First-principles data

## hexagonal terbium diboride [P6/mmm]
r²SCANh results
volume of the conventional unit cell (3 atoms): 36.75 Å³

## monoclinic ZnAu2Sn [Pm]
r2SCAN meta-GGA results
cell volume: 78.35 Å³
number of formula units Z: 1

## trigonal Cu3InTe4 [P3m1]
r2SCAN meta-GGA results
cell volume (8 atoms): 222.1 Å³

## benzene I (C6H6)
r²SCAN+D3(BJ) results
unit cell volume: 444.5 Å³
number of atoms in the cell: 48
volume per atom: 9.261 Å³

## orthorhombic CSi4 [Imm2]
GGA-PBEsol results
cell volume V (20 atoms): 309.0 Å³

## orthorhombic KAu2As [Cmcm]
r2SCAN meta-GGA results
unit cell volume: 460.4 Å³
number of formula units Z: 4

## PtPdNiSi3 [Pm]
GGA-PBEsol results
unit cell volume: 159.0 Å³
number of atoms in the cell: 12

## triclinic C14H22Cl4N2NiO10 [P-1]
r²SCAN+rVV10 results
cell volume V (Z = 1): 531.1 Å³
volume per atom: 10.02 Å³

## tetragonal Sr2Hf2O5Te [I422]
PET-MAD-S 1.6 (machine-learned potential) results
unit cell volume (Z = 2): 331.0 Å³

## hexagonal Ca3TiCAs2 [P-6m2]
GGA-PBEsol results
unit cell volume: 156.2 Å³
number of formula units Z: 1

## tetragonal KAgPo [P4/nmm]
r²SCAN+rVV10 results
conventional cell volume: 190.7 Å³
number of formula units Z: 2

## trigonal Pb3C2Ge [P3m1]
GGA-PBE results
unit cell volume (Z = 1): 141.9 Å³

## tetragonal SrCu4BiP2 [P4/mmm]
r2SCAN meta-GGA results
volume of the conventional unit cell: 147.8 Å³
number of formula units Z: 1

## hexagonal KReN2 [P6_3/mmc]
r2SCAN meta-GGA results
unit cell volume: 95.60 Å³
number of formula units Z: 2
volume per atom: 11.95 Å³

## tetragonal Ti2Fe2Co2AlGa [P-4m2]
HSE06 hybrid DFT results
unit cell volume: 94.48 Å³
number of formula units Z: 1

## orthorhombic Ti2Tl3 [Fdd2]
SevenNet-l3i5 (machine-learned potential) results
volume of the unit cell: 880.9 Å³
number of formula units Z: 8

## trigonal NiAg2Sn3 [P3m1]
r2SCAN meta-GGA results
volume of the conventional unit cell: 126.7 Å³
number of atoms in the cell: 6

## orthorhombic Na2LiNb3Rh3In3 [Imm2]
HSE06 hybrid DFT results
conventional cell volume: 394.0 Å³
number of atoms in the cell: 24

## pyrite-type platinum diarsenide
r2SCAN meta-GGA results
cell volume (12 atoms): 217.0 Å³

## tetragonal Mg2PdAg [P4/mmm]
r2SCAN meta-GGA results
conventional cell volume: 67.24 Å³
number of formula units Z: 1

## monoclinic Mn3Al4Ge2 [C2]
r2SCAN meta-GGA results
unit cell volume (18 atoms): 255.6 Å³
volume per atom: 14.20 Å³

## trigonal Ga2SnS4 [P3m1]
r²SCAN+rVV10 results
cell volume V (Z = 1): 156.0 Å³

## orthorhombic Hg4SSe2Te [Pmm2]
PET-OMAD-S (machine-learned potential) results
cell volume: 234.5 Å³
number of formula units Z: 1

## Co2NiPtGe2Si2 [P4mm]
MACE-MPA-0 (machine-learned potential) results
unit cell volume (Z = 1): 104.6 Å³